First-principles data

Compound, Space group, Theory, Result
AcPt2Pb, Pmma, DFT-r2SCAN, "electrons per atom (filled shells, Pb 6s) 1.6; band centre from the Fermi level (filled shells, Pb 6s) -8.82 eV; electrons per atom (filled shells, Pb 6p) 2.5; band centre from the Fermi level (filled shells, Pb 6p) -2.78 eV"
GaCrIrO6, P42nm, r2SCAN+U, "electrons per atom (filled shells, Ga 4s) 0.5; band centre from the valence band top (filled shells, Ga 4s) -6.65 eV; electrons per atom (filled shells, Ga 4p) 0.7; band centre from the valence band top (filled shells, Ga 4p) -5.09 eV; electrons per atom (filled shells, Cr 3d) 4.0; band centre from the valence band top (filled shells, Cr 3d) -2.80 eV"
Sc2RhAu6, C2/m, DFT-r2SCAN, "electrons per atom (filled shells, Sc 3d) 1.9; band centre from the Fermi level (filled shells, Sc 3d) -3.00 eV; electrons per atom (filled shells, Rh 4d) 8.5; band centre from the Fermi level (filled shells, Rh 4d) -2.31 eV; electrons per atom (filled shells, Au 5d) 9.7; band centre from the Fermi level (filled shells, Au 5d) -4.81 eV"
HoTe2O5Cl, P-1, r2SCAN+rVV10, "electrons per atom (filled shells, Cl 3p) 5.6; band centre from the valence band top (filled shells, Cl 3p) -1.61 eV; electrons per atom (filled shells, O 2p) 5.0; band centre from the valence band top (filled shells, O 2p) -3.03 eV"